Within PBE, Si4 Ta1 V1 (No. 3) is found to have a total spin moment of 0.00 μB/formula unit. Rb1 Sb1 Te2 (No. 166) was studied in r2SCAN+rVV10, where its net magnetisation per formula unit equals 0.00 μB. KLaTe2 (R-3m) was studied in HSE06, where its net magnetic moment equals 0.00 μB/formula unit. Within r2SCAN, NaBaCrH6 (F-43m) is found to have a total magnetic moment of 0.00 μB per formula unit. Within LDA, Zr4AlC3 (P63/mmc) is found to have a magnetic moment of 0.00 μB/formula unit. O3 Ti1 V1 (No. 161) was studied in ωB97X, where its net moment per formula unit equals 0.00 μB. CePd2Si2 (I4/mmm) was studied in PBEsol, where its net moment per formula unit equals 0.25 μB. Ti4CoAl7 (Pmmm) was studied in PBE (remark: not the ground state), where its net magnetisation per formula unit equals 1.35 μB. TiMoCl6 (C2) was studied in r2SCAN+U+rVV10, where its total spin moment per formula unit equals 2.0 μB. Cu1 Mo2 Pt1 S6 (No. 164) was studied in r2SCAN+rVV10 (remark: the magnetic order is undecided), where its total spin moment per formula unit equals 0.82 μB. TiCo (P4/mmm) was studied in PBE (remark: another spin order may be lower), where its net magnetic moment equals 0.84 μB per formula unit. Within r2SCAN+rVV10, La2 Li2 Se3 (No. 166) is found to have a total magnetization of 0.00 μB per formula unit. Within r2SCAN+rVV10, RbHf12B16Bi7 (P3m1) (remark: the magnetic order is undecided) is found to have a total magnetic moment per formula unit of 0.99 μB. Within r2SCAN, lutetium metaphosphate (No. 20) is found to have a total spin moment per formula unit of 0.00 μB. In2 Ni1 Te4 (No. 166) was studied in r2SCAN+rVV10, where its net moment per formula unit equals 0.00 μB. Al3 Fe4 (No. 139) was studied in PBEsol (remark: other calculations of this phase find no net moment), where its total magnetic moment per formula unit equals 7.48 μB. Within r2SCAN, Bi1 Cl4 Gd3 O4 (No. 38) is found to have a total spin moment of 7.00 μB per formula unit. Within r2SCAN, Hf4 N5 U1 (No. 87) is found to have a net magnetisation per formula unit of 0.00 μB. Within r2SCAN+rVV10, Ag2 F11 Ta1 Xe1 (No. 8) is found to have a magnetic moment of 0.00 μB/formula unit. Cd1 Np1 O4 (No. 65) was studied in r2SCAN+U, where its total magnetic moment equals 0.00 μB/formula unit. Within r2SCAN, C1 N5 Na3 (No. 221) is found to have a net moment of 0.00 μB/formula unit. chromium ditelluride (No. 194) was studied in r2SCAN+rVV10, where its total spin moment equals 0.00 μB/formula unit. Within r2SCAN, LuNiSi (Pnma) is found to have a total magnetic moment of 0.00 μB per formula unit. Ag7 Co1 S8 Sb8 (No. 1) was studied in r2SCAN+rVV10, where its total magnetic moment per formula unit equals 0.00 μB. Within r2SCAN+rVV10, Fr2Rh3S4 (Fmmm) is found to have a total magnetic moment of 3.00 μB per formula unit. Within r2SCAN, Mn4 Nb1 Pt1 (No. 216) is found to have a magnetic moment of 0.00 μB per formula unit. O8 Sc1 Se2 V1 (No. 14) was studied in HSE06, where its total spin moment per formula unit equals 0.00 μB. Within r2SCAN, Cr7Ge (P21/m) is found to have a total spin moment per formula unit of 0.00 μB. Ag1 Bi2 Te4 (No. 166) was studied in r2SCAN, where its net magnetisation per formula unit equals 0.00 μB. Ba7 O8 Pb1 (No. 160) was studied in r2SCAN, where its magnetic moment equals 0.00 μB per formula unit. Co3 Cu1 Ni1 (No. 44) was studied in PBE (remark: another spin order may be lower), where its net moment equals 5.46 μB/formula unit. FeTaSe3 (P21/m) was studied in MS-B86bl (remark: not the ground state), where its total magnetic moment equals 2.76 μB per formula unit.